Simulation summary

Compound, Symmetry, Case, Method, Result
orthorhombic SnGa3, Cmcm, -, DFT-r2SCAN, colour CIELAB (L*) 94; colour CIELAB (a*) 1; colour CIELAB (b*) -2; colour CIELAB (C*) 2
tetragonal Ru3CoEu2Ge4, P-4m2, -, DFT-r2SCAN, net moment 1.4 μB per atom
hexagonal CuY3GeSe7, P63, Cu_{Y} center, r2SCAN with HSE06 band edges, zero phonon line (electron capture at charge -1) 0.96 eV; relaxation energy (electron capture at charge -1) 0.23 eV; emission peak if radiative (electron capture at charge -1) 0.73 eV; emission width at 300 K (electron capture at charge -1) 0.26 eV
orthorhombic Bi3Ba8Sb2, Cmmm, -, r2SCAN+rVV10, nearest neighbours (Ba–Sb) 3.48 Å; nearest neighbours (Ba–Bi) 3.50 Å